Calculated properties

formula & functional & remark & static dielectric constant \\
\hline
non-crystalline Ge18Sb24S58 (at.%) & r2SCAN & a learned potential made the glass & 13.525 \\
non-crystalline La0.55Si0.23Al0.22O0.824N0.527 & r2SCAN & a learned potential made the glass & 19.099 \\
non-crystalline (Al2O3)0.418(SiO2)0.468(SrO)0.113 & r2SCAN & a learned potential made the glass & 7.614 \\
amorphous Zr59Hf41 oxynitride with 5% N & r2SCAN & a learned potential made the glass & 22.445 \\
non-crystalline (Al2O3)0.905(ZrO2)0.095 & r2SCAN & a learned potential made the glass & 9.561 \\
non-crystalline (ZnO)0.605(In2O3)0.163(WO3)0.233 & r2SCAN & a learned potential made the glass & 15.3 \\
non-crystalline (Al2O3)0.76(B2O3)0.24 & r2SCAN & a learned potential made the glass & 6.910 \\
non-crystalline Si74C15N11 (at.%, ρ = 2.215 g/cm³) & r2SCAN & a learned potential made the glass & 15.703 \\
non-crystalline Si0.53Ca0.47O0.813N0.478 & r2SCAN & a learned potential made the glass & 10.790 \\
non-crystalline (HfO2)0.85(WO3)0.15 & r2SCAN & a learned potential made the glass & 17.683 \\